Simulation summary

Compound; Symmetry; Case; Functional; Remark; Result; expt.
(100) orthorhombic Ca2ZrS4 surface; Pbam, No. 55; top layer S, then S and Ca, from the bulk band edges; HSE06; -; surface EA 3.94 eV; -
trigonal BaMg5As4; P-3m1, No. 164; Mg-on-Ba antisite, in the growth environment that most promotes this defect; r2SCAN with HSE06 band edges; -; "defect formation energy at the valence band maximum (q = +2) 1.53 eV; defect formation energy at the valence band maximum (q = 0) 0.53 eV"; -
orthorhombic In3Ga2P3As2; Imm2, No. 44; -1% (001) biaxial strain; MACE-MPA-0+D3(BJ) (machine-learned potential); -; lowest zone-centre optic mode frequency (negative when imaginary) 50.78 cm^-1; -
chalcopyrite ZnSiAs2; I-42d; -; GW (G₀W₀@r2SCAN); -; calculated band gap 1.93 eV; band gap 1.7 eV (chalcopyrite, 300 K, direct)
triclinic C20H28Cd3N2O20; P-1, No. 2; -; r2SCAN; -; bandgap (r2SCAN, SOC not included) 3.26 eV; -
Ga2AsP(100) (P-4m2) [zincblende (110)] on a ScAl3N4(010) (Cm) [wurtzite (11-20)] substrate; -; -; r2SCAN+rVV10; -; "ideal work of separation 1.28 J/m2; shortest distance across the interface 1.78 Å; interface dipole potential 1.39 eV"; -
tetragonal YPtPO; P4/nmm, No. 129; -; r2SCAN; -; cell volume per atom 16.2 Å^3/atom; -
ZrH2Te; R3m; -; r2SCAN; -; K0 89 GPa; -
monoclinic Ta2WNbC2; Pm, No. 6; -; PBEsol; -; E_form -0.51 eV/atom; -
monoclinic VTeI; P2_1/m, No. 11; -; r2SCAN+rVV10; -; spontaneous magnetization 0.27 T; -
tetragonal Ta4Mn; I4/m, No. 87; -; HSE06; -; calculated band gap 0.00 eV; -
Cm ScAl3N4(010) [wurtzite (11-20)] on R3m ZrCl2(0001); -; -; r2SCAN+rVV10; -; "ideal work of separation 0.32 J/m2; shortest distance across the interface 2.80 Å; interface dipole potential 0.18 eV"; -
HfH2/Ge(100) interface; -; -; r2SCAN with HSE06 band edges; this method failed its lab check; "barrier height ΦBn 0.44 eV; barrier height ΦBp 0.21 eV"; -
orthorhombic LiMgIrO4; Imma, No. 74; -; r2SCAN; -; "max. atomic-sphere spin moment ms 0.82 μ_B; energy of the lowest competing magnetic order relative to the lowest altermagnetic order -24 meV per magnetic atom"; -
Hf3ZrMn2; P4/mmm; -; r2SCAN; -; "unscreened plasma energy of the conduction electrons 3.11 eV; lowest bare plasma energy over all polarisations 2.34 eV; first (lowest) plasmon energy 16.90 eV; −ε1/ε2 at 633 nm 0.27; fraction of incident sunlight absorbed by an opaque specimen 39 %; visible light transmittance of a 10 nm film 26 %"; -
orthorhombic NaCdAuTe2; Pccm, No. 49; -; r2SCAN shifted to the HSE06 gap+SOC; -; "real part of the refractive index for E ∥ a at 589 nm 2.98; b-axis refractive index at 589 nm 3.48; refractive index along the c axis at 589 nm 2.93"; -